At the DFT (r2SCAN) level, SrMn₂C₂ in #139 shows a Sr-4d N(EF) per eV per Sr atom of 0.14, a Mn-3d N(EF) per eV per Mn atom of 0.45 and a C-2p N(EF) per eV per C atom of 0.096.
At the DD-r2SCANH level, Be2Mg2Se3S in Cm shows a calculated Eg^dir of 4.498 eV.
According to hybrid DFT (HSE06), ThMnPN in #129 has a calculated band gap of 1.52 eV.
According to DFT (r2SCAN), SrAgGe in P-6m2 has a root mean square Fermi velocity of 7.08 10⁵ m/s, a plasma frequency along the a axis of 3.66 eV, an intraband plasma frequency for b-axis polarisation of 3.66 eV and an ωp,c of 5.61 eV.
At the DFT (r2SCAN) level, Zr4AuC2P in P-6m2 shows an occupied P 3p band center relative to the Fermi level of -3.03 eV.
According to DFT (r2SCAN), a Co_Mn center (site 2 of 3) in Mn₄CrO₈ in #12 (1/8 substitution) (remark: not the ground state) has a cell length a of 10.28 Å, a cell length b of 5.717 Å, a unit cell dimension c of 5.940 Å, an average distance from the dopant site to its 6 nearest neighbors of 2.113 Å and a ΔV_atom/V_atom of -2.277 %.
According to DFT (r2SCAN), TiNiAl2 in P4/mmm has a reflectivity (450 nm) of 47 %, a reflectivity (550 nm) of 49 %, a reflectivity (633 nm) of 53 % and a reflectivity (650 nm) of 53 %.
According to r2SCAN+rVV10, NaAg₂InCl₆ in #146 has a CBM effective mass of 0.43 m_e.
At the DFT (r2SCAN) level, WNi₂Zn in #123 shows an elastic tensor component C11 of 381 GPa, an elastic tensor component C12 of 112 GPa, an elastic tensor component C13 of 175 GPa, an elastic tensor component C33 of 261 GPa, an elastic tensor component C44 of 145 GPa and an elastic tensor component C66 of 59.0 GPa.
At the DFT (r2SCAN) level, Hf3ZrSb2P2 in P3m1 shows a Hf-5d N(EF) per eV per Hf atom of 0.38, a Zr-4d N(EF) per eV per Zr atom of 0.41, a Sb-5s N(EF) per eV per Sb atom of 0.006, a Sb-5p N(EF) per eV per Sb atom of 0.035 and a P-3p N(EF) per eV per P atom of 0.021.
According to DFT (r2SCAN), copper(II) titanate in #2 has an elastic tensor component C11 of 310 GPa, an elastic tensor component C12 of 138 GPa, an elastic tensor component C13 of 113 GPa, an elastic tensor component C22 of 246 GPa, an elastic tensor component C23 of 87.4 GPa and an elastic tensor component C33 of 271 GPa.
According to DFT (r2SCAN), Sc₅Pt₄Zn in #123 has a N(EF) including spin-orbit coupling of 0.44 per eV per atom and an atomisation energy per atom including spin-orbit effects of 5.33 eV/atom.
According to r2SCAN with HSE06 band edges, a N_O center in Sr₉Cu₂Zn₄O₁₄ in #12 (Wyckoff position 4i (0.08, 0, 0.59)) has a ZPL for capture of a valence-band hole (initial charge state -1) of 2.06 eV, an E_rel (h⁺ capture at q = -1) of 0.72 eV, a ⟨ħω⟩ (h⁺ capture, initial q = -1) of 45 meV, a lower limit of the Huang-Rhys parameter for hole capture at q = -1 of 16.0, a classical nonradiative hole-trapping barrier (defect charge -1 before capture) of 0.62 eV and a photoluminescence peak energy for radiative recombination of a valence-band hole with the defect in charge state -1 of 1.34 eV.
According to DFT (r2SCAN), Sc₂VCo₃ in #194 has a K0 of 131 GPa.
At the DFT (r2SCAN) level, CaMg3O4 in Pmmm shows a one-dimensional r.m.s. amplitude of vibration of calcium atoms at 298 K of 0.060 Å, a one-dimensional r.m.s. amplitude of vibration of magnesium atoms at 298 K of 0.072 Å and a one-dimensional r.m.s. amplitude of vibration of oxygen atoms at 298 K of 0.073 Å.
At the DFT (r2SCAN) level, AgPbF₆ in #2 shows a modulus of the Ag atomic spin moment with SO coupling of 0.59 μB.
According to hybrid DFT (HSE06), TaNbS₄ in #6 has a calculated band gap of 0.61 eV.
According to DFT (r2SCAN), HfAs in #63 has a magnetic moment per atom of 0.00 μ_B/atom.
At the DFT (r2SCAN) level, Y3RuO6 in R-3 shows a NV (300 K) of 4.6e+20 per cm³, a splitting between the top valence band and the next same-spin band of 0.24 eV and a separation of the valence-band edges of the two spin channels of 0.32 eV.
At the hybrid DFT (HSE06) level, Sn₄Pb₂STe₅ in #156 shows a calculated Eg^dir of 0.502 eV.
At the r2SCAN+rVV10 level, CoFeS₂ in #39 shows a cv at 298 K of 0.497 J g⁻¹ K⁻¹.
According to DFT (r2SCAN), Al₂CS in #122 has a magnetic moment per atom of 0.00 μ_B/atom.
According to DFT (r2SCAN), ScZr₃ in #194 has a density of states at the Fermi energy of 0.70 per eV per atom.
At the DFT (r2SCAN) level, ScRhPt₆ in #123 shows a mean imaginary dielectric constant ε₂ due to interband transitions at wavelengths of 800 to 2500 nm of 57.